Calculated properties

Within SevenNet-l3i5 (machine-learned potential), KLiZnTe2 in #156 is found to have a unit cell volume (Z = 1) of 151.8 Å³.
TiRu3Al2 in #65 was studied in DFT (PBEsol), where its unit cell volume equals 161.9 Å³, its number of formula units Z equals 2 and its volume per atom equals 13.49 Å³.
AlGaO3 in Cm was studied in r2SCAN meta-GGA, where its unit cell volume equals 198.7 Å³ and its number of atoms in the cell equals 20.
Within HSEsol, BaZn2AgGa in I4mm is found to have a unit cell volume of 222.1 Å³ and a number of formula units Z of 2.
LaRu3C2 in #191 was studied in DFT (PBE), where its unit cell volume (6 atoms) equals 78.15 Å³.
Within DFT (PBEsol), Sc2OSeTe in #160 is found to have a unit cell volume (hexagonal axes, 15 atoms) of 284.4 Å³ and a volume per atom of 18.96 Å³.
Within PET-OMAD-S (machine-learned potential), Co3NiSi4 in #146 is found to have a unit cell volume (hexagonal axes) of 255.5 Å³ and a number of atoms in the cell of 24.
In2GaAlSb4 in P3m1 was studied in PET-OMAD-S (machine-learned potential), where its unit cell volume equals 253.3 Å³, its number of atoms in the cell equals 8 and its volume per atom equals 31.66 Å³.
Sr2Sb2O2Se3 in C2/m was studied in r2SCAN meta-GGA, where its unit cell volume equals 431.3 Å³ and its number of atoms in the cell equals 18.
Within r2SCAN meta-GGA, Cu2Al3 in #164 is found to have a unit cell volume (Z = 1) of 72.60 Å³.
Within DFT (PBEsol), Hf3TaBi2As2 in P3m1 is found to have a unit cell volume of 171.3 Å³ and a number of atoms in the cell of 8.
Within r2SCAN meta-GGA, SmRhBi in #62 is found to have a unit cell volume (Z = 4) of 277.7 Å³ and a volume per atom of 23.14 Å³.
ScHfRuPt in F-43m was studied in MACE-MPA-0 (machine-learned potential), where its unit cell volume (16 atoms) equals 276.1 Å³.
Ta2Sn3S6Se4 in #156 was studied in r²SCAN+rVV10, where its unit cell volume (Z = 1) equals 342.0 Å³ and its volume per atom equals 22.80 Å³.
Within r2SCAN meta-GGA, MnNi2Ir in #123 is found to have a unit cell volume of 48.56 Å³ and a number of atoms in the cell of 4.
Bi8Te9 in #166 was studied in r²SCAN+rVV10, where its unit cell volume (hexagonal axes, 51 atoms) equals 1783 Å³.